SnTi2CaO6 (Pmm2)
functional: r2SCAN meta-GGA
ρ_calc: 4.41 g cm⁻³
cohesive energy: 6.14 eV per atom

amorphous silicon zirconium oxide (Zr/(Si+Zr) = 0.2)
functional: r2SCAN+rVV10
remark: a learned potential made the glass; the cells have voids
density d: 2.70 g cm⁻³

BiMn (P4/nmm)
functional: r2SCAN+rVV10
ρ_calc: 7.69 g cm⁻³
energy above the convex hull of competing phases: 276 meV per atom
cohesive energy: 2.77 eV per atom
DOS at EF: 0.32 per eV per atom
observed: BiMn (low-temperature phase (LTP), P63/mmc): density 9.013 g/cm³ (calculated from unit cell)

NaLiSe (P4/nmm)
functional: DFT (PBEsol)
ρ_calc: 3.057 g cm⁻³
mean nearest-neighbour distance: 2.687 Å
lattice parameter along the a axis: 4.172 Å
unit-cell edge length c: 6.796 Å
average distance from the Na site to its 9 nearest neighbors: 3.097 Å

amorphous indium tin gallium oxide (Sn/(In+Sn+Ga) = 0.24, Ga/(In+Sn+Ga) = 0.12)
functional: r2SCAN+rVV10
remark: a learned potential made the glass
density d: 6.66 g cm⁻³

SnCrIn34Mg4N40 (Pm)
functional: r2SCAN meta-GGA
ρ_calc: 6.40 g cm⁻³
cohesive energy: 3.75 eV per atom

a-Sn0.59Mg0.21Si0.2Ox
functional: r2SCAN+rVV10
remark: a learned potential made the glass
density d: 5.22 g cm⁻³

amorphous Zr66Hf18Mg16 oxide
functional: r2SCAN+rVV10
remark: a learned potential made the glass
volumetric mass density: 5.940 g cm⁻³
Young's modulus (Y): 138.070 GPa
mean coordination of the cations: 6.194
mean nearest-neighbour bond distance: 2.110 Å
formation energy per atom: -3.579 eV per atom

Bi3Ba7O2 (I4/mmm)
functional: r2SCAN meta-GGA
ρ_calc: 6.30 g cm⁻³
energy above the convex hull of competing phases: 28 meV per atom
cohesive energy: 3.93 eV per atom
DOS at EF: 0.38 per eV per atom

Ga3Pt4MnLa2 (P-4m2)
functional: r2SCAN meta-GGA
ρ_calc: 11.3 g cm⁻³

LaHf4Mo2 (P4/nmm)
functional: r2SCAN meta-GGA
ρ_calc: 11.29 g cm⁻³
energy above the convex hull of competing phases: 89 meV per atom
cohesive energy: 5.79 eV per atom
DOS at EF: 1.12 per eV per atom

MoV3 (P4/mmm)
functional: DFT (PBEsol)
ρ_calc: 7.652 g cm⁻³
mean nearest-neighbour distance: 2.598 Å
lattice parameter along the a axis: 4.240 Å
unit-cell edge length c: 3.002 Å
average distance from the Mo site to its 8 nearest neighbors: 2.598 Å

InMo2Ti (I4/mmm)
functional: r2SCAN meta-GGA
ρ_calc: 8.15 g cm⁻³
energy above the convex hull of competing phases: 60 meV per atom
cohesive energy: 4.71 eV per atom
DOS at EF: 0.53 per eV per atom

ScF3 (P-3m1)
functional: r2SCAN meta-GGA
ρ_calc: 3.54 g cm⁻³
energy above the convex hull of competing phases: 98 meV per atom
cohesive energy: 5.82 eV per atom
observed: ScF3 (Pm-3m): cohesive energy 5.86 eV per atom (heats of formation); ScF3 (rhombohedral): density 2.5 g/cm³

CuRuFeMnTi2 (P4mm)
functional: r2SCAN meta-GGA
ρ_calc: 7.58 g cm⁻³
cohesive energy: 4.92 eV per atom
DOS at EF: 0.488 per eV per atom

amorphous W76Mo24
functional: r2SCAN meta-GGA
remark: a learned potential made the glass; some cells are partly ordered
density d: 16.5 g cm⁻³